compound, symmetry, functional, remark, formation enthalpy [eV per atom]
Mg₃CdS₄, "I4/mmm, tetragonal", r²SCAN+rVV10, -, -1.4
Sc5Ru4Ga, Cmmm, r2SCAN, -, -0.6
La₂FeCo, "R3m, rhombohedral", r²SCAN+rVV10, -, 0.1
Rb₂CeSm₂Se₆, "C2/m, monoclinic", r²SCAN+rVV10, -, -2.0
CsRbCu₄F₁₂, "Pmn2₁, orthorhombic", r²SCAN+rVV10, -, -2.2
CuAu₂Sn₄, "R3̄m, rhombohedral", optPBE-vdW, doubtful: it includes the strain energy of another functional's geometry, -0.1
Tl2UO4, I4/mmm, r2SCAN, -, -2.3
Y₆ScAlN₈, "P2/m, monoclinic", SCAN, doubtful: it includes the strain energy of another functional's geometry, -1.9
Rb₂AsCl₅, "I4mm, tetragonal", PBEsol+D3(BJ), doubtful: it includes the strain energy of another functional's geometry, -1.5
TlHg₃Cd₃SnAs₃Se₁₂, "R3, rhombohedral", r²SCAN+rVV10, -, -0.4
Rb₂K₂HgAs₂, "R3̄m, rhombohedral", r²SCAN+rVV10, -, -0.5
Ag₃SnF₇, "Cm, monoclinic", r²SCAN+rVV10, -, -1.9
SrMg₂N₂, "P3̄m1, trigonal", HSE06, -, -0.7
CaV₄O₄(PO₄)₄, "P1̄, triclinic", r²SCAN+U, -, -2.5
C₂₄H₂₆Co, "P1̄, triclinic", r²SCAN+rVV10, -, 0.0
LaNi₃, "R3̄m, rhombohedral", r2SCAN, -, -0.2
Li2InI3, C2/m, r²SCAN+rVV10, -, -1.0
Cd₂ZnSTe₂, "Cm, monoclinic", r2SCAN, -, -0.6
CaPt₅Si₁₂, "C2/m, monoclinic", r2SCAN, -, -0.5
Cu7Ge, Fm-3m, PBEsol, -, 0.0
Co₂AgAl, "P3m1, trigonal", r²SCAN+rVV10, doubtful: it includes the strain energy of another functional's geometry, 0.1
Cs2La2ZnCdSe6, Amm2, LDA, doubtful: it includes the strain energy of another functional's geometry, -1.4
K₃WO₄F, "P4̄3m, cubic", r2SCAN, -, -2.5
Ca2Rh3In, R-3m, MS-B86bl, -, -0.4
Sb₃Ga₃P₂As₄, "P3m1, trigonal", r2SCAN, doubtful: it relaxed to a cell whose proportions differ from the given one's by over 8%, 0.0
NaBiPo2, R-3m, r²SCAN+rVV10, -, -0.5
MgScS₂, "Fd3̄m, cubic", r²SCAN+rVV10, -, -1.8
TiBC, "P6₃/mmc, hexagonal", r²SCAN+D3(BJ)-ATM, -, -0.6
Cd₃Zn₅S₆Te₂, "P3m1, trigonal", HSE06, -, -0.8
Ag3SbTe4, C2/m, MS0, -, -0.1
PtAuSn₂, "Pmmn, orthorhombic", r2SCAN, -, -0.3
BeMg₄SSe₄, "R3m, rhombohedral", HSE06, -, -1.3